At the r2SCAN meta-GGA level, the Mössbauer hyperfine parameters of 119Sn in SnF3 [No. 225] shows a mean isomer shift against CaSnO3 or SnO2 of 2.20 mm/s. According to r2SCAN meta-GGA, the Mössbauer hyperfine parameters of 119Sn in La2MgIr3Sn4 [No. 115] has a mean isomer shift against CaSnO3 or SnO2 of 1.59 mm/s. According to r2SCAN meta-GGA, the 119Sn Mössbauer spectrum of La5Al2Sn5 [C2/m] has a mean isomer shift against CaSnO3 or SnO2 of 1.96 mm/s. At the r2SCAN+rVV10 level, the Mössbauer hyperfine parameters of 119Sn in Bi2Sn6Se9 [No. 63] shows a mean isomer shift against CaSnO3 or SnO2 of 3.67 mm/s. According to r2SCAN meta-GGA, the Mössbauer hyperfine parameters of 119Sn in La21Co8Sn7C12 [No. 225] has a mean isomer shift against CaSnO3 or SnO2 of 1.86 mm/s. According to r2SCAN+rVV10, the Mössbauer hyperfine parameters of 119Sn in Sn2Se3S [No. 2] has a mean isomer shift against CaSnO3 or SnO2 of 1.28 mm/s. At the r2SCAN+rVV10 level, the Mössbauer hyperfine parameters of 119Sn in Sn3Bi8 [No. 2] shows a mean isomer shift against CaSnO3 or SnO2 of 2.71 mm/s. At the r2SCAN meta-GGA level, the Mössbauer hyperfine parameters of 119Sn in La3Ag2Sn4 [No. 12] shows a mean isomer shift against CaSnO3 or SnO2 of 1.91 mm/s. At the r2SCAN meta-GGA level, the Mössbauer hyperfine parameters of 119Sn in ScPdSn [No. 189] shows a mean isomer shift against CaSnO3 or SnO2 of 1.67 mm/s. At the r2SCAN meta-GGA level, the Mössbauer hyperfine parameters of 119Sn in Ba3In3Sn8 [No. 71] shows a mean isomer shift against CaSnO3 or SnO2 of 2.54 mm/s.